{"compound": "Cd3BeTe4", "space_group": "No. 121", "system": "hole transport", "method": "HSE06 with spin–orbit coupling", "S at carrier concentration 1e+18 cm⁻³ and T = 900 K [μV/K]": 621, "S at carrier concentration 1e+19 cm⁻³ and T = 900 K [μV/K]": 424, "S at carrier concentration 1e+20 cm⁻³ and T = 900 K [μV/K]": 234, "S at carrier concentration 1e+21 cm⁻³ and T = 900 K [μV/K]": 88}